Simulation summary

r²SCAN+rVV10 with HSE06 band edges gives the As_Ag defect in K2AgAs3Se6 in P21/c (remark: further charges may be stable) a 300 K emission peak width (FWHM) for capture of a CBM electron by the +2 charge state of 0.41 eV.